Computed values

Calculations on Ta4Fe2N (Fd-3m) with r²SCAN yield a m(Fe) of 2.37 μ_B.
With r²SCAN+rVV10, we obtain for Rb3PaPu3Se8 (R-3m) a m(Pa) of 0.92 μ_B and a m(Pu) of 4.85 μ_B.
With r²SCAN+U, we obtain for Li2AgMnCl6 (P1) a m(Ag) of -0.27 μ_B and a m(Mn) of 4.25 μ_B.
With r²SCAN+U, we obtain for Pa2NpO6 (P-3m1) a m(Pa) of 0.42 μ_B and a m(Np) of 3.43 μ_B.
With r²SCAN, we obtain for V6CoRu5 (Immm) a m(Co) of 1.58 μ_B.
Calculations on Sc4ZrCo (C2/m) with r²SCAN yield a m(Zr) of -0.43 μ_B and a m(Co) of 1.24 μ_B.
Calculations on YZrFe6B4 (Pmmm) with r²SCAN yield a m(Y) of -0.25 μ_B and a m(Zr) of -0.37 μ_B.
With r²SCAN, we obtain for FeRh4Ge2 (R-3m) a m(Fe) of 3.33 μ_B.
With r²SCAN+U, we obtain for NaTiVCl6 (C2/c) a m(Ti) of 0.87 μ_B and a m(V) of 2.48 μ_B.
Calculations on Ta6MnSn2 (P-62m) with r²SCAN yield a m(Mn) of 1.29 μ_B.
With r²SCAN, we obtain for Li3MnV2S6 (C2/m) a m(Mn) of 3.74 μ_B and a m(V) of 1.76 μ_B.
Calculations on BaGaAl (P-6m2) with r²SCAN yield a m(Ga) of -0.07 μ_B and a m(Al) of 0.07 μ_B.
Calculations on Zr3Ti2Rh3 (Immm) with r²SCAN yield a m(Ti) of 0.45 μ_B.
Calculations on Li6CrBr8 (I4/mmm) with r²SCAN+U yield a m(Cr) of 3.60 μ_B.
Calculations on Ra2MgReO6 (Fm-3m) with r²SCAN yield a m(Re) of 0.48 μ_B.
With r²SCAN, we obtain for TiCo5Ga2 (I4/mmm) a m(Ti) of -0.28 μ_B and a m(Ga) of -0.03 μ_B.